Within r2SCAN meta-GGA, Sc₈Zn [I4/mmm, no. 139] is found to have an avg. Bader charge (Zn) of -2.08 e.
ZrGeF₆ [Cmme, no. 67] was studied in r2SCAN+rVV10, where its nearest-neighbour Ge–F distance equals 2.05 Å and its nearest-neighbour Zr–F distance equals 2.07 Å.